First-principles data

When Rh2ZrSi [Cmcm] is calculated with DFT-r2SCAN, the ε_2^inter(0.5 eV) is 37, the ε_2^inter(0.75 eV) is 34, the ε_2^inter(1 eV) is 31, the ε_2^inter(1.25 eV) is 31, the ε_2^inter(1.5 eV) is 27 and the ε_2^inter(2 eV) is 25.
When Ag₃Sb [Pmm2] is calculated with DFT-r2SCAN, the ε_2^inter(3 eV) is 11 and the ε_2^inter(5 eV) is 5.2.
When Sr₂Au₃Ga [Fmmm] is calculated with DFT-r2SCAN, the ε_2^inter(3 eV) is 3.8 and the ε_2^inter(5 eV) is 5.5.
When La₂AgAl₅ [Cmcm] is calculated with DFT-r2SCAN, the ε_2^inter(0.5 eV) is 73, the ε_2^inter(0.75 eV) is 54, the ε_2^inter(1 eV) is 39, the ε_2^inter(1.25 eV) is 34, the ε_2^inter(1.5 eV) is 33 and the ε_2^inter(2 eV) is 27.
When SrPt2Al3 [C2/m] is calculated with DFT-r2SCAN, the ε_2^inter(3 eV) is 6.0 and the ε_2^inter(5 eV) is 5.7.
We ran DFT-r2SCAN on Ta5Nb4Al [C2/m] and found that its ε_2^inter(3 eV) is 15 and its ε_2^inter(5 eV) is 16.
We ran DFT-r2SCAN on TaRhPdPt [I-4m2] and found that its ε_2^inter(3 eV) is 31 and its ε_2^inter(5 eV) is 9.8.
We ran DFT-r2SCAN on Pd₉Au₂In [P4/mmm] and found that its ε_2^inter(3 eV) is 9.6 and its ε_2^inter(5 eV) is 5.1.
We ran DFT-r2SCAN on Lu₅In₃ [P6₃/mcm] and found that its ε_2^inter(0.5 eV) is 55, its ε_2^inter(0.75 eV) is 40, its ε_2^inter(1 eV) is 29, its ε_2^inter(1.25 eV) is 30, its ε_2^inter(1.5 eV) is 23 and its ε_2^inter(2 eV) is 19.
When Zr₃Ru₂IrGa₃ [P6̄2m] is calculated with DFT-r2SCAN, the ε_2^inter(0.5 eV) is 69, the ε_2^inter(0.75 eV) is 42, the ε_2^inter(1 eV) is 37, the ε_2^inter(1.25 eV) is 22, the ε_2^inter(1.5 eV) is 18 and the ε_2^inter(2 eV) is 16.
We ran DFT-r2SCAN on CuAu3Al2 [Imma] and found that its ε_2^inter(0.5 eV) is 60, its ε_2^inter(0.75 eV) is 32, its ε_2^inter(1 eV) is 21, its ε_2^inter(1.25 eV) is 18, its ε_2^inter(1.5 eV) is 19 and its ε_2^inter(2 eV) is 20.
We ran DFT-r2SCAN on Zr₂Ir [I4/mcm] and found that its ε_2^inter(0.5 eV) is 68, its ε_2^inter(0.75 eV) is 71, its ε_2^inter(1 eV) is 51, its ε_2^inter(1.25 eV) is 32, its ε_2^inter(1.5 eV) is 22 and its ε_2^inter(2 eV) is 22.
We ran DFT-r2SCAN on ScAu₂Al₂ [I4/mmm] and found that its ε_2^inter(0.5 eV) is 39, its ε_2^inter(0.75 eV) is 26, its ε_2^inter(1 eV) is 18, its ε_2^inter(1.25 eV) is 19, its ε_2^inter(1.5 eV) is 22 and its ε_2^inter(2 eV) is 17.
When Ta₃Zn₃C [Fd3̄m] is calculated with DFT-r2SCAN, the ε_2^inter(3 eV) is 14 and the ε_2^inter(5 eV) is 13.
When Y₂Pd₄ZnSn₃ [P4̄m2] is calculated with DFT-r2SCAN, the ε_2^inter(0.5 eV) is 93, the ε_2^inter(0.75 eV) is 42, the ε_2^inter(1 eV) is 27, the ε_2^inter(1.25 eV) is 18, the ε_2^inter(1.5 eV) is 13 and the ε_2^inter(2 eV) is 8.6.
When La₂PtCu [Amm2] is calculated with DFT-r2SCAN, the ε_2^inter(0.5 eV) is 69, the ε_2^inter(0.75 eV) is 40, the ε_2^inter(1 eV) is 29, the ε_2^inter(1.25 eV) is 21, the ε_2^inter(1.5 eV) is 16 and the ε_2^inter(2 eV) is 11.
When SnNb₆S₈ [P3̄] is calculated with DFT-r2SCAN, the ε_2^inter(0.5 eV) is 22, the ε_2^inter(0.75 eV) is 13, the ε_2^inter(1 eV) is 12, the ε_2^inter(1.25 eV) is 14, the ε_2^inter(1.5 eV) is 16 and the ε_2^inter(2 eV) is 16.
We ran DFT-r2SCAN on Co₅Pt [P6̄2m] and found that its ε_2^inter(0.5 eV) is 48, its ε_2^inter(0.75 eV) is 31, its ε_2^inter(1 eV) is 27, its ε_2^inter(1.25 eV) is 34, its ε_2^inter(1.5 eV) is 49 and its ε_2^inter(2 eV) is 37.
We ran DFT-r2SCAN on LaPt₄Sn [F4̄3m] and found that its ε_2^inter(0.5 eV) is 53, its ε_2^inter(0.75 eV) is 55, its ε_2^inter(1 eV) is 45, its ε_2^inter(1.25 eV) is 33, its ε_2^inter(1.5 eV) is 26 and its ε_2^inter(2 eV) is 28.
We ran DFT-r2SCAN on Li₆HgSn [R3̄m] and found that its ε_2^inter(3 eV) is 4.5 and its ε_2^inter(5 eV) is 3.1.
We ran DFT-r2SCAN on Ag₂Au₂Zn [Cmc2₁] and found that its ε_2^inter(0.5 eV) is 116, its ε_2^inter(0.75 eV) is 79, its ε_2^inter(1 eV) is 38, its ε_2^inter(1.25 eV) is 24, its ε_2^inter(1.5 eV) is 16 and its ε_2^inter(2 eV) is 8.0.
When CaIr₂Zn₄ [I4/mmm] is calculated with DFT-r2SCAN, the ε_2^inter(3 eV) is 8.8 and the ε_2^inter(5 eV) is 10.
We ran DFT-r2SCAN on Zn₃In₃Ga₈ [Immm] and found that its ε_2^inter(3 eV) is 8.6 and its ε_2^inter(5 eV) is 1.7.
When CrRh8 [I4/mmm] is calculated with DFT-r2SCAN, the ε_2^inter(3 eV) is 19 and the ε_2^inter(5 eV) is 4.5.
We ran DFT-r2SCAN on Hf₂Zr₃Zn [P4/mmm] and found that its ε_2^inter(3 eV) is 14 and its ε_2^inter(5 eV) is 9.1.
When HoB2 [P6/mmm] is calculated with DFT-r2SCAN, the ε_2^inter(3 eV) is 6.0 and the ε_2^inter(5 eV) is 8.6.
When Mg6IrPt5 [P2/m] is calculated with DFT-r2SCAN, the ε_2^inter(0.5 eV) is 58, the ε_2^inter(0.75 eV) is 37, the ε_2^inter(1 eV) is 32, the ε_2^inter(1.25 eV) is 29, the ε_2^inter(1.5 eV) is 25 and the ε_2^inter(2 eV) is 16.
When RhIrCuGa [F4̄3m] is calculated with DFT-r2SCAN, the ε_2^inter(3 eV) is 13 and the ε_2^inter(5 eV) is 6.6.
We ran DFT-r2SCAN on Mg3Au4Al2 [C2/m] and found that its ε_2^inter(0.5 eV) is 53, its ε_2^inter(0.75 eV) is 43, its ε_2^inter(1 eV) is 52, its ε_2^inter(1.25 eV) is 30, its ε_2^inter(1.5 eV) is 20 and its ε_2^inter(2 eV) is 20.
When AcNiSi₃ [I4mm] is calculated with DFT-r2SCAN, the ε_2^inter(0.5 eV) is 29, the ε_2^inter(0.75 eV) is 33, the ε_2^inter(1 eV) is 28, the ε_2^inter(1.25 eV) is 28, the ε_2^inter(1.5 eV) is 23 and the ε_2^inter(2 eV) is 26.
When Fe₂Sc₃B₂N₃ [I4/mmm] is calculated with DFT-r2SCAN, the ε_2^inter(3 eV) is 12 and the ε_2^inter(5 eV) is 6.5.
We ran DFT-r2SCAN on Sc₂TiN₃ [I4/mmm] and found that its ε_2^inter(0.5 eV) is 0.81, its ε_2^inter(0.75 eV) is 1.0, its ε_2^inter(1 eV) is 0.74, its ε_2^inter(1.25 eV) is 0.61, its ε_2^inter(1.5 eV) is 0.77 and its ε_2^inter(2 eV) is 1.3.